When α-bismuth triborate [C2] is calculated with r2SCAN, the E_hull is 12 meV per atom, the cohesion energy is 6.09 eV/atom, the volumetric mass density is 4.93 g/cc and the formation energy E_f calculated with spin–orbit coupling (SOC) is -2.246 eV/atom. Experimentally, it has a density of 4.9 g/cm³.
When C18H20CuN6O10 [P-1] is calculated with r2SCAN+rVV10 shifted to the HSE06 gap, the refractive index in the long-wavelength limit is 1.68, the high-frequency relative permittivity is 2.83, the refractive index at 589 nm is 1.71, the birefringence Δn at long wavelengths is 0.289, the birefringence at a wavelength of 589 nm is 0.320 and the Abbe's number is 29.
When MgAgAu2 [Pmmn] is calculated with r2SCAN, the average interband ε₂ between 800 and 2500 nm is 40.
When CuNb2Te4 [Pm] is calculated with r2SCAN, the reflectance dip wavelength is 720 nm and the reflectance at the dip is 34 %.
We ran r2SCAN with HSE06 band edges on N_O in Sc3GaO6 [R-3] (18f site at (0.03, 0.21, 0.4)) and found that its transition level ε(+3/+2) measured down from the CBM is 5.53 eV, its transition level ε(0/−1) measured from the VBM is 2.23 eV and its transition level ε(0/−1) measured down from the CBM is 4.03 eV.
We ran r2SCAN+rVV10 with HSE06 band edges on V_Nd in Na3NdSc2Te6 [C2/m] (growth conditions most conducive to defect formation) (remark: further charges may be stable) and found that its defect formation energy of the +3 charge state for E_F at the valence band edge is 1.55 eV, its defect formation energy of the +1 charge state for E_F at the valence band edge is 1.31 eV, its defect formation energy of the -1 charge state for E_F at the valence band edge is 2.43 eV, its defect formation energy of the -2 charge state for E_F at the valence band edge is 2.81 eV and its defect formation energy of the -3 charge state for E_F at the valence band edge is 3.45 eV.
We ran OFR2 on antimony phosphate [Cmcm] and found that its cell volume per atom is 13.5 Å3/atom.
When SrCaF2 [R-3m] is calculated with r2SCAN, the average self-force constant of Sr is 87 N/m, the average self-force constant of Ca is 72 N/m and the average self-force constant of F is 62 N/m.
When RbScS2 [R-3m] is calculated with r2SCAN, the number of electrons in occupied 4p states per Rb atom is 6.0, the barycentre of the filled part of the Rb 4p band referenced to the valence band edge E_v is -10.69 eV, the number of electrons in occupied 3d states per Sc atom is 1.6, the number of electrons in occupied 3p states per S atom is 5.0 and the barycentre of the filled part of the S 3p band referenced to the valence band edge E_v is -1.78 eV.
We ran r2SCAN+rVV10 on C16H14IN5 [P21] and found that its average Bader volume of C is 10.2 Å3, its average Bader volume of H is 6.5 Å3, its average Bader volume of N is 13.1 Å3 and its average Bader volume of I is 48.6 Å3.
We ran r2SCAN+rVV10 on orthorhombic InGaN2 (010) [wurtzite (10-10)] covered by hexagonal AuSn (10-10) and found that its minimum interfacial distance is 2.15 Å and its interface dipole barrier is 0.09 eV.
We ran r2SCAN0 on mercurous chloride [I4/mmm] and found that its E_f is -0.76 eV/atom. Experimentally, HgCl (I4/mmm) has a formation enthalpy of -264.9 kJ/mol for Hg2Cl2 (calomel, tetragonal, 298 K).